GaLaNi2 in Pmma; DFT-r2SCAN; unscreened Drude plasma energy 3.67 eV; minimum unscreened plasma energy over polarizations 3.29 eV; lowest plasmon energy 12.90 eV; plasmonic quality factor −ε1/ε2 at 633 nm 0.17; total solar absorptance of an opaque surface 38 %; fraction of daylight transmitted by a 10-nm-thick film 27 %
Ag2Ca8Rh in C2/m; DFT-r2SCAN; unscreened Drude plasma energy 3.14 eV; minimum unscreened plasma energy over polarizations 2.81 eV; lowest plasmon energy 9.47 eV; plasmonic quality factor −ε1/ε2 at 633 nm 0.80; total solar absorptance of an opaque surface 35 %; fraction of daylight transmitted by a 10-nm-thick film 47 %
Ag2AlSn in P4/mmm; DFT-r2SCAN; unscreened Drude plasma energy 7.29 eV; minimum unscreened plasma energy over polarizations 5.80 eV; lowest plasmon energy 12.64 eV; plasmonic quality factor −ε1/ε2 at 633 nm 0.93; total solar absorptance of an opaque surface 23 %; fraction of daylight transmitted by a 10-nm-thick film 15 %
YMg6Zr in P-6m2; DFT-r2SCAN; unscreened Drude plasma energy 2.89 eV; minimum unscreened plasma energy over polarizations 2.72 eV; lowest plasmon energy 12.08 eV; plasmonic quality factor −ε1/ε2 at 633 nm 0.31; total solar absorptance of an opaque surface 40 %; fraction of daylight transmitted by a 10-nm-thick film 24 %
Al4CoSc5 in P4/mmm; DFT-r2SCAN; unscreened Drude plasma energy 3.15 eV; minimum unscreened plasma energy over polarizations 2.35 eV; lowest plasmon energy 14.45 eV; total solar absorptance of an opaque surface 46 %; fraction of daylight transmitted by a 10-nm-thick film 19 %; width of the hyperbolic frequency range 0.00 eV
ScCu3Zn2 in P63/mmc; DFT-r2SCAN; unscreened Drude plasma energy 5.60 eV; lowest plasmon energy 12.92 eV; plasmonic quality factor −ε1/ε2 at 633 nm 0.82; total solar absorptance of an opaque surface 31 %; fraction of daylight transmitted by a 10-nm-thick film 38 %; width of the hyperbolic frequency range 0.00 eV
La3NbSb5 in P63/mcm; r2SCAN+rVV10; unscreened Drude plasma energy 2.78 eV; minimum unscreened plasma energy over polarizations 2.02 eV; lowest plasmon energy 14.81 eV; total solar absorptance of an opaque surface 48 %; fraction of daylight transmitted by a 10-nm-thick film 27 %; width of the hyperbolic frequency range 0.00 eV
NiPt2Rh in P4/mmm; DFT-r2SCAN; unscreened Drude plasma energy 6.97 eV; minimum unscreened plasma energy over polarizations 6.77 eV; plasmonic quality factor −ε1/ε2 at 633 nm 0.91; total solar absorptance of an opaque surface 21 %; fraction of daylight transmitted by a 10-nm-thick film 15 %; width of the hyperbolic frequency range 0.00 eV
PtRh2Zn4 in I4/mmm; DFT-r2SCAN; unscreened Drude plasma energy 4.23 eV; minimum unscreened plasma energy over polarizations 3.75 eV; lowest plasmon energy 12.59 eV; plasmonic quality factor −ε1/ε2 at 633 nm 0.00; total solar absorptance of an opaque surface 41 %; fraction of daylight transmitted by a 10-nm-thick film 19 %
CaLa4S8Y3 in R-3m; DFT-r2SCAN; unscreened Drude plasma energy 4.55 eV; plasmonic quality factor −ε1/ε2 at 633 nm 1.4; total solar absorptance of an opaque surface 36 %; fraction of daylight transmitted by a 10-nm-thick film 74 %; width of the hyperbolic frequency range 0.00 eV
La3NRhTe in P21/m; r2SCAN+rVV10; unscreened Drude plasma energy 2.12 eV; minimum unscreened plasma energy over polarizations 1.32 eV; lowest plasmon energy 11.94 eV; total solar absorptance of an opaque surface 67 %; fraction of daylight transmitted by a 10-nm-thick film 44 %; width of the hyperbolic frequency range 0.00 eV
C2CuSnZr4 in P-6m2; DFT-r2SCAN; unscreened Drude plasma energy 3.43 eV; minimum unscreened plasma energy over polarizations 2.29 eV; lowest plasmon energy 16.31 eV; total solar absorptance of an opaque surface 46 %; fraction of daylight transmitted by a 10-nm-thick film 27 %; width of the hyperbolic frequency range 0.00 eV
PdRh2Sn in I4/mmm; DFT-r2SCAN; unscreened Drude plasma energy 4.97 eV; minimum unscreened plasma energy over polarizations 4.47 eV; lowest plasmon energy 20.59 eV; plasmonic quality factor −ε1/ε2 at 633 nm 0.37; total solar absorptance of an opaque surface 36 %; fraction of daylight transmitted by a 10-nm-thick film 23 %
ScRu2Ge in P4/mmm; DFT-r2SCAN; unscreened Drude plasma energy 5.15 eV; minimum unscreened plasma energy over polarizations 5.01 eV; lowest plasmon energy 17.99 eV; total solar absorptance of an opaque surface 50 %; fraction of daylight transmitted by a 10-nm-thick film 28 %; width of the hyperbolic frequency range 0.00 eV
AuCNb3 in Cmcm; DFT-r2SCAN; unscreened Drude plasma energy 2.96 eV; minimum unscreened plasma energy over polarizations 2.13 eV; lowest plasmon energy 16.78 eV; total solar absorptance of an opaque surface 41 %; fraction of daylight transmitted by a 10-nm-thick film 18 %; width of the hyperbolic frequency range 0.00 eV
LaNiSn in Pnma; DFT-r2SCAN; unscreened Drude plasma energy 2.66 eV; minimum unscreened plasma energy over polarizations 2.23 eV; lowest plasmon energy 13.21 eV; total solar absorptance of an opaque surface 49 %; fraction of daylight transmitted by a 10-nm-thick film 26 %; width of the hyperbolic frequency range 0.00 eV
GeNbNi in Pnma; DFT-r2SCAN; unscreened Drude plasma energy 2.68 eV; minimum unscreened plasma energy over polarizations 2.24 eV; lowest plasmon energy 20.49 eV; total solar absorptance of an opaque surface 46 %; fraction of daylight transmitted by a 10-nm-thick film 20 %; width of the hyperbolic frequency range 0.00 eV
Ni2PtSc in P4/mmm; DFT-r2SCAN; unscreened Drude plasma energy 4.10 eV; minimum unscreened plasma energy over polarizations 3.98 eV; lowest plasmon energy 11.62 eV; total solar absorptance of an opaque surface 41 %; fraction of daylight transmitted by a 10-nm-thick film 12 %; width of the hyperbolic frequency range 0.00 eV
Ni5Pt in Cmmm; DFT-r2SCAN; unscreened Drude plasma energy 6.66 eV; minimum unscreened plasma energy over polarizations 6.57 eV; plasmonic quality factor −ε1/ε2 at 633 nm 0.67; total solar absorptance of an opaque surface 26 %; fraction of daylight transmitted by a 10-nm-thick film 18 %; width of the hyperbolic frequency range 0.00 eV
LaMg10Pd2 in Fmmm; DFT-r2SCAN; unscreened Drude plasma energy 4.00 eV; minimum unscreened plasma energy over polarizations 3.63 eV; lowest plasmon energy 10.59 eV; plasmonic quality factor −ε1/ε2 at 633 nm 0.89; total solar absorptance of an opaque surface 27 %; fraction of daylight transmitted by a 10-nm-thick film 29 %
La2InBi4 in P-4m2; r2SCAN+rVV10; unscreened Drude plasma energy 4.11 eV; minimum unscreened plasma energy over polarizations 1.28 eV; lowest plasmon energy 12.51 eV; total solar absorptance of an opaque surface 46 %; fraction of daylight transmitted by a 10-nm-thick film 21 %; width of the hyperbolic frequency range 0.56 eV
HfPd5Zn4 in P4/mmm; DFT-r2SCAN; unscreened Drude plasma energy 5.61 eV; minimum unscreened plasma energy over polarizations 4.87 eV; lowest plasmon energy 12.19 eV; plasmonic quality factor −ε1/ε2 at 633 nm 0.92; total solar absorptance of an opaque surface 32 %; fraction of daylight transmitted by a 10-nm-thick film 41 %
Pt3Zn5 in Cmmm; DFT-r2SCAN; unscreened Drude plasma energy 5.79 eV; minimum unscreened plasma energy over polarizations 4.87 eV; lowest plasmon energy 13.79 eV; plasmonic quality factor −ε1/ε2 at 633 nm 0.55; total solar absorptance of an opaque surface 37 %; fraction of daylight transmitted by a 10-nm-thick film 33 %
AlGaZn in Amm2; DFT-r2SCAN; unscreened Drude plasma energy 10.02 eV; minimum unscreened plasma energy over polarizations 8.90 eV; lowest plasmon energy 14.19 eV; plasmonic quality factor −ε1/ε2 at 633 nm 0.92; total solar absorptance of an opaque surface 15 %; fraction of daylight transmitted by a 10-nm-thick film 7 %
La3Zn4Sn4 in Immm; DFT-r2SCAN; unscreened Drude plasma energy 2.91 eV; minimum unscreened plasma energy over polarizations 2.69 eV; lowest plasmon energy 12.89 eV; total solar absorptance of an opaque surface 46 %; fraction of daylight transmitted by a 10-nm-thick film 22 %; width of the hyperbolic frequency range 0.00 eV
AgAl3La in I-4m2; DFT-r2SCAN; unscreened Drude plasma energy 4.10 eV; minimum unscreened plasma energy over polarizations 3.52 eV; lowest plasmon energy 13.03 eV; total solar absorptance of an opaque surface 43 %; fraction of daylight transmitted by a 10-nm-thick film 18 %; width of the hyperbolic frequency range 0.00 eV
La5Sn5Zn2 in C2/m; DFT-r2SCAN; unscreened Drude plasma energy 1.90 eV; minimum unscreened plasma energy over polarizations 1.77 eV; lowest plasmon energy 12.74 eV; total solar absorptance of an opaque surface 49 %; fraction of daylight transmitted by a 10-nm-thick film 28 %; width of the hyperbolic frequency range 0.00 eV
GeNb2Zr in Cmcm; DFT-r2SCAN; unscreened Drude plasma energy 4.07 eV; minimum unscreened plasma energy over polarizations 2.44 eV; lowest plasmon energy 18.77 eV; plasmonic quality factor −ε1/ε2 at 633 nm 0.12; total solar absorptance of an opaque surface 39 %; fraction of daylight transmitted by a 10-nm-thick film 22 %
cubic Laves phase Pd2Sr; DFT-r2SCAN; unscreened Drude plasma energy 2.88 eV; lowest plasmon energy 8.02 eV; plasmonic quality factor −ε1/ε2 at 633 nm 0.04; total solar absorptance of an opaque surface 45 %; fraction of daylight transmitted by a 10-nm-thick film 25 %; average interband ε₂ between 800 and 2500 nm 28
Al8Mg3Zn3 in Immm; DFT-r2SCAN; unscreened Drude plasma energy 6.48 eV; minimum unscreened plasma energy over polarizations 5.81 eV; lowest plasmon energy 14.01 eV; plasmonic quality factor −ε1/ε2 at 633 nm 0.79; total solar absorptance of an opaque surface 20 %; fraction of daylight transmitted by a 10-nm-thick film 8 %
LaIn2Sb in P4/mmm; r2SCAN+rVV10; unscreened Drude plasma energy 6.27 eV; minimum unscreened plasma energy over polarizations 6.00 eV; lowest plasmon energy 12.48 eV; plasmonic quality factor −ε1/ε2 at 633 nm 0.98; total solar absorptance of an opaque surface 29 %; fraction of daylight transmitted by a 10-nm-thick film 29 %
GaMg6Rh5 in Immm; DFT-r2SCAN; unscreened Drude plasma energy 4.36 eV; minimum unscreened plasma energy over polarizations 3.94 eV; lowest plasmon energy 14.96 eV; plasmonic quality factor −ε1/ε2 at 633 nm 0.60; total solar absorptance of an opaque surface 35 %; fraction of daylight transmitted by a 10-nm-thick film 28 %